According to the study of a defect in HSE06 (with r2SCAN+rVV10's lattice and size correction), S vacancy in GeSeS (P21/c) has a HSE06 acceptor ionisation energy of the defect, measured from the top of the valence band of 2.34 eV and a depth of the deepest S vacancy level from the nearest band edge (HSE06) of 0.48 eV.